Simulation summary

## P-6m2 GaSe(0001) on P63/mmc WSe2(0001)
r²SCAN+rVV10 with dielectric-dependent hybrid r²SCAN band edges results
remark: this method missed its lab check
VBM of GaSe relative to WSe2: -0.54 eV
CBM of GaSe relative to WSe2: 0.23 eV

## monoclinic TlRhF6 in C2/m, no. 12
r²SCAN+rVV10 shifted to the HSE06 gap results
n (E ∥ b, λ = 589 nm): 1.74
RI at 589 nm (36° from the c axis): 1.96
index of refraction at 48° to the a-axis for a wavelength of 589 nm: 2.31

## orthorhombic Li3TlI4 in Cmmm, no. 65
DD-r²SCANH results
calculated energy band gap: 4.18 eV

## I4/mcm Ta2B(001) on F-43m BeTe(100)
r²SCAN+rVV10 results
closest atomic contact across the interface: 2.05 Å
interface dipole Δ: -0.523 eV